r2SCAN+rVV10 run on Hf4GeC2S [P-6m2] finished: DOS near EF (about ±0.2 eV) = 0.332 states/eV per atom
r2SCAN+SOC run on monoclinic TlIBr4 [C2/c] finished: r2SCAN+SOC band gap = 1.12 eV
a learned potential run on Cu2GaAlS4 [I-4], pair: Al Ga finished: energy cost of the most favorable two-atom site exchange from a machine learning interatomic potential, in cells relaxed by that potential and not by DFT = -0.02 eV, machine-learned potential energy difference, lowest competing ordering minus the given structure, in cells relaxed by that potential and not by DFT (smallest cells, or any size if clearly below that structure) = -1 meV/atom
HSE06 run on monoclinic Ta2SrS6 [C2/m] finished: theoretical bandgap energy = 1.98 eV
PBEsol run on monoclinic In2Te [Cm] finished: average volume per atom = 29.5 Å³ per atom
r2SCAN and r2SCAN+rVV10 run on orthorhombic MoO2Cl2·H2O [Pmn21] (remark: signs depend on the cell's orientation) finished: r42 Pockels coefficient = 1.38 pm/V, r33 Pockels coefficient = 1.27 pm/V, r51 Pockels coefficient = 0.80 pm/V, r13 Pockels coefficient = 0.74 pm/V, r23 Pockels coefficient = -0.46 pm/V
r2SCAN+U shifted to the HSE06 gap run on triclinic RhCrLi4O6 [P1] finished: theoretical absorption onset relative to the band gap = 0.08 eV, direct absorption edge (α = 10 μm⁻¹) = 1.97 eV, coefficient of direct absorption for 589 nm light = 26 per μm, photovoltaic efficiency limit of a 0.5 μm film from direct optical transitions = 24.2 %
r2SCAN run on orthorhombic RhNiMg2As2 [Pmn21], (0 1 1) face, NSP calculation finished: surface energy σ = 0.91 J/m²